Simulation summary

Ca2Ni3Sn intermetallic (space group R-3m); DFT-r2SCAN; mean Bader basin volume (Ca): 13.3 Å³; mean Bader basin volume (Ni): 18.4 Å³; mean Bader basin volume (Sn): 23.6 Å³
ScFe4Zn intermetallic (space group F-43m); DFT-r2SCAN; mean Bader basin volume (Sc): 10.6 Å³; mean Bader basin volume (Fe): 14.3 Å³; mean Bader basin volume (Zn): 15.4 Å³
LiTl3S2 (space group C2/m); r2SCAN+rVV10; mean Bader basin volume (Li): 3.7 Å³; mean Bader basin volume (Tl): 31.6 Å³; mean Bader basin volume (S): 30.4 Å³
La10Sn3Bi3 (space group P-62m); DFT-r2SCAN; mean Bader basin volume (La): 29.5 Å³; mean Bader basin volume (Sn): 43.6 Å³; mean Bader basin volume (Bi): 43.5 Å³
PdPtAg14 intermetallic (space group Amm2); DFT-r2SCAN; mean Bader basin volume (Pd): 17.0 Å³; mean Bader basin volume (Pt): 19.6 Å³; mean Bader basin volume (Ag): 16.8 Å³
Sr2Ir3AuGe4 (strontium iridium gold germanide) (space group P-4m2); DFT-r2SCAN; mean Bader basin volume (Sr): 17.2 Å³; mean Bader basin volume (Ir): 24.1 Å³; mean Bader basin volume (Au): 22.2 Å³; mean Bader basin volume (Ge): 16.3 Å³
Sc2CoRu intermetallic (space group Fm-3m); DFT-r2SCAN; mean Bader basin volume (Sc): 10.4 Å³; mean Bader basin volume (Co): 18.6 Å³; mean Bader basin volume (Ru): 24.7 Å³
antiperovskite Mg3AsN (space group Pm-3m); DFT-r2SCAN; mean Bader basin volume (Mg): 5.6 Å³; mean Bader basin volume (As): 38.3 Å³; mean Bader basin volume (N): 19.4 Å³